Simulation summary

| Compound | Symmetry | System | Method | Remark | Result |
|---|---|---|---|---|---|
| Y6TeO12 | R-3 | electrons | r2SCAN+SOC | - | Seebeck coefficient at 300 K (doping 1e+18 per cm³) -476 μV/K; Seebeck coefficient at 300 K (doping 1e+19 per cm³) -282 μV/K; Seebeck coefficient at 300 K (doping 1e+20 per cm³) -114 μV/K; Seebeck coefficient at 300 K (doping 1e+21 per cm³) -32 μV/K |
| Sr2ScGaO5 | Ima2 | electrons | HSE06+SOC | - | Seebeck coefficient at 300 K (doping 1e+18 per cm³) -394 μV/K; Seebeck coefficient at 300 K (doping 1e+19 per cm³) -204 μV/K; Seebeck coefficient at 300 K (doping 1e+20 per cm³) -64 μV/K |
| magnesium scandium selenide spinel | - | hole carriers | HSE06+SOC | - | Seebeck coefficient at 300 K (doping 1e+18 per cm³) 506 μV/K; Seebeck coefficient at 300 K (doping 1e+19 per cm³) 310 μV/K; Seebeck coefficient at 300 K (doping 1e+20 per cm³) 133 μV/K; Seebeck coefficient at 300 K (doping 1e+21 per cm³) 37 μV/K |
| K4Ru(NO2)6 | R-3 | holes | HSE06+SOC | The holes are so heavy that they may hop rather than move in bands, which the calculation assumes | Seebeck coefficient at 300 K (doping 1e+18 per cm³) 728 μV/K; Seebeck coefficient at 300 K (doping 1e+19 per cm³) 529 μV/K; Seebeck coefficient at 300 K (doping 1e+20 per cm³) 330 μV/K; Seebeck coefficient at 300 K (doping 1e+21 per cm³) 119 μV/K |
| langasite-type TaAl3Sr3Si2O14 | - | hole carriers | HSE06+SOC | - | Seebeck coefficient at 300 K (doping 1e+18 per cm³) 743 μV/K; Seebeck coefficient at 300 K (doping 1e+19 per cm³) 545 μV/K; Seebeck coefficient at 300 K (doping 1e+20 per cm³) 346 μV/K; Seebeck coefficient at 300 K (doping 1e+21 per cm³) 144 μV/K |
| Ge3TeSe2 | P21/m | holes | r2SCAN+SOC | The undoped crystal's own electrons and holes change the coefficient by 10 μV/K or more up to 10¹⁸ per cm³ at 300 K, up to 10¹⁹ at 600 K and up to 10²⁰ at 900 K, and the second set's often at heavier doping and lower temperature too. Those values, of which some even have their sign reversed, hang on the gap, and on giving electrons and holes the same relaxation time. r2SCAN usually makes a gap too narrow. HSE06 gives these bands a gap of 0.42 eV | Seebeck coefficient at 300 K (doping 1e+18 per cm³) 408 μV/K; Seebeck coefficient at 300 K (doping 1e+19 per cm³) 289 μV/K; Seebeck coefficient at 300 K (doping 1e+20 per cm³) 105 μV/K; Seebeck coefficient at 300 K (doping 1e+21 per cm³) 18 μV/K |
| AlMg2SbO6 | R3 | hole carriers | r2SCAN+SOC | - | Seebeck coefficient at 300 K (doping 1e+18 per cm³) 748 μV/K; Seebeck coefficient at 300 K (doping 1e+19 per cm³) 550 μV/K; Seebeck coefficient at 300 K (doping 1e+20 per cm³) 353 μV/K; Seebeck coefficient at 300 K (doping 1e+21 per cm³) 169 μV/K |
| YRhTeO6 | P-31c | holes | r2SCAN+SOC | The holes are so heavy that they may hop rather than move in bands, which the calculation assumes | Seebeck coefficient at 300 K (doping 1e+18 per cm³) 836 μV/K; Seebeck coefficient at 300 K (doping 1e+19 per cm³) 638 μV/K; Seebeck coefficient at 300 K (doping 1e+20 per cm³) 439 μV/K; Seebeck coefficient at 300 K (doping 1e+21 per cm³) 238 μV/K |
| Sr2AlSbO6 | Fm-3m | electrons | HSE06+SOC | - | Seebeck coefficient at 300 K (doping 1e+18 per cm³) -347 μV/K; Seebeck coefficient at 300 K (doping 1e+19 per cm³) -163 μV/K; Seebeck coefficient at 300 K (doping 1e+20 per cm³) -46 μV/K |
| anhydrite (calcium sulphate) | Cmcm | electrons in the conduction band | r2SCAN+SOC | - | Seebeck coefficient at 300 K (doping 1e+18 per cm³) -411 μV/K; Seebeck coefficient at 300 K (doping 1e+19 per cm³) -219 μV/K; Seebeck coefficient at 300 K (doping 1e+20 per cm³) -71 μV/K |
| Ag2HgSnTe3S | Cm | electrons | HSE06+SOC | - | Seebeck coefficient at 300 K (doping 1e+18 per cm³) -212 μV/K; Seebeck coefficient at 300 K (doping 1e+19 per cm³) -78 μV/K; Seebeck coefficient at 300 K (doping 1e+20 per cm³) -46 μV/K |
| carbon | R-3m | hole carriers | r2SCAN+SOC | The undoped crystal's own electrons and holes change the coefficient by 10 μV/K or more up to 10²⁰ per cm³ at 300 K, up to 10²⁰ at 600 K and up to 10²⁰ at 900 K, and the second set's often at heavier doping and lower temperature too. Those values, of which some even have their sign reversed, hang on the overlap, and on giving electrons and holes the same relaxation time. r2SCAN can close a real gap. HSE06 gives these bands no gap | Seebeck coefficient at 300 K (doping 1e+18 per cm³) -3 μV/K; Seebeck coefficient at 300 K (doping 1e+19 per cm³) 7 μV/K; Seebeck coefficient at 300 K (doping 1e+20 per cm³) 58 μV/K; Seebeck coefficient at 300 K (doping 1e+21 per cm³) 18 μV/K |
| CaSnSiO5 | C2/c | holes | HSE06+SOC | - | Seebeck coefficient at 300 K (doping 1e+18 per cm³) 695 μV/K; Seebeck coefficient at 300 K (doping 1e+19 per cm³) 496 μV/K; Seebeck coefficient at 300 K (doping 1e+20 per cm³) 299 μV/K; Seebeck coefficient at 300 K (doping 1e+21 per cm³) 111 μV/K |
| SrCa2O3 | P-3m1 | electrons | HSE06+SOC | - | Seebeck coefficient at 300 K (doping 1e+18 per cm³) -524 μV/K; Seebeck coefficient at 300 K (doping 1e+19 per cm³) -327 μV/K; Seebeck coefficient at 300 K (doping 1e+20 per cm³) -146 μV/K; Seebeck coefficient at 300 K (doping 1e+21 per cm³) -37 μV/K |
| Ca2AlF7 | Pnma | holes | HSE06+SOC | The holes are so heavy that they may hop rather than move in bands, which the calculation assumes | Seebeck coefficient at 300 K (doping 1e+18 per cm³) 795 μV/K; Seebeck coefficient at 300 K (doping 1e+19 per cm³) 596 μV/K; Seebeck coefficient at 300 K (doping 1e+20 per cm³) 397 μV/K; Seebeck coefficient at 300 K (doping 1e+21 per cm³) 194 μV/K |
| Ga3AlP4 | P-43m | electrons | HSE06+SOC | - | Seebeck coefficient at 300 K (doping 1e+18 per cm³) -518 μV/K; Seebeck coefficient at 300 K (doping 1e+19 per cm³) -321 μV/K; Seebeck coefficient at 300 K (doping 1e+20 per cm³) -138 μV/K; Seebeck coefficient at 300 K (doping 1e+21 per cm³) -44 μV/K |